| Crystal | Space group | Case | Method | Remark | Result |
|---|---|---|---|---|---|
| Sr2TbInS5 | Cmc21 | - | r²SCAN | 4f levels left out | energy above hull (E_hull) 13 meV/atom; D_calc 4.58 g/cm^3 |
| colquiriite-type LiCaGaF6 | - | n-type carriers | r2SCAN+SOC | - | highest power factor normalised by the relaxation time at 300 K 3.1 ×10¹⁰ W/(m K² s) |